orthorhombic AcYO3 (Pnma)
functional: hybrid DFT (HSE06)
unit cell volume (Z = 4): 317.8 Å³

V$_2$Ni$_4$Al$_3$Ga$_3$ (I4/mmm, no. 139)
functional: rVV10
unit cell volume: 312.2 Å³
number of atoms in the cell: 24

Cu2TcO4Cl3 (C2)
functional: DFT (r2SCAN)
volume of the conventional unit cell: 433.0 Å³
number of formula units Z: 2

silicon (R$\bar{3}$m, no. 166)
functional: rev-vdW-DF2
cell volume (hexagonal axes): 132.9 Å³
number of atoms in the cell: 9

antiperovskite MnFe$_3$N
functional: DFT (r2SCAN)
cell volume V (5 atoms): 56.10 Å³

Ni$_2$GeSi (P2$_1$/m, no. 11)
functional: SevenNet-0 (machine-learned potential)
cell volume: 103.2 Å³
number of formula units Z: 2

NbMo (Cmmm)
functional: DFT (r2SCAN)
volume of the unit cell (4 atoms): 66.74 Å³

Ti$_3$PtC$_2$ (P6$_3$/mmc, no. 194)
functional: DFT (r2SCAN)
conventional cell volume (12 atoms): 145.6 Å³

MgYLuNi9 (R3m)
functional: hybrid DFT (HSE06)
volume of the unit cell (hexagonal axes): 502.2 Å³
number of formula units Z: 3

Li6NCl3 (R-3)
functional: r²SCAN+D4
unit cell volume (hexagonal axes): 461.4 Å³
number of atoms in the cell: 30
volume per atom: 15.38 Å³

CsMoO$_3$ (P4mm, no. 99)
functional: rev-vdW-DF2
conventional cell volume (5 atoms): 86.60 Å³

EuNi$_2$As$_2$ (P4/nmm, no. 129)
functional: DFT (PBE)
cell volume V: 169.0 Å³
number of atoms in the cell: 10
volume per atom: 16.90 Å³

NaTl$_2$FeCl$_6$ (Fm$\bar{3}$m, no. 225)
functional: r²SCAN+rVV10
volume of the unit cell (Z = 4): 1003 Å³
volume per atom: 25.08 Å³

Ca$_2$Mn$_2$O$_5$ (Cm, no. 8)
functional: r²SCAN+U
unit-cell volume: 442.4 Å³
number of atoms in the cell: 36

NaMnVO$_4$ (Pnma, no. 62)
functional: r²SCAN+U+rVV10
unit cell volume (Z = 4): 341.6 Å³

ZrNbPd$_2$Si$_4$ (Pm, no. 6)
functional: DFT (PBEsol)
unit-cell volume (8 atoms): 123.9 Å³

SnGe2Si (P-4m2)
functional: DFT (r2SCAN)
cell volume V (4 atoms): 99.04 Å³
volume per atom: 24.76 Å³

Rb$_2$CaMgSb$_2$ (P$\bar{4}$m2, no. 115)
functional: DFT (r2SCAN)
volume of the unit cell (6 atoms): 225.3 Å³

Sc$_3$HfN$_4$ (Cmmm, no. 65)
functional: MACE-MPA-0 (machine-learned potential)
unit cell volume: 183.2 Å³
number of atoms in the cell: 16

Sc$_2$Zr$_3$C$_4$ (C2/m, no. 12)
functional: DFT (r2SCAN)
unit-cell volume (18 atoms): 262.4 Å³

Ca$_2$O$_2$Br$_2$Cl (Cm, no. 8)
functional: r²SCAN+rVV10
volume of the unit cell (14 atoms): 310.6 Å³
volume per atom: 22.19 Å³

Ti2Ru2Si (P21/m)
functional: DFT (r2SCAN)
unit cell volume (Z = 8): 562.8 Å³

SrMgAuGa (R3m, no. 160)
functional: DFT (PBEsol)
conventional cell volume (hexagonal axes): 299.2 Å³
number of formula units Z: 3

Ni$_3$Sn (Pmmn, no. 59)
functional: MACE-MPA-0 (machine-learned potential)
unit cell volume: 103.5 Å³
number of formula units Z: 2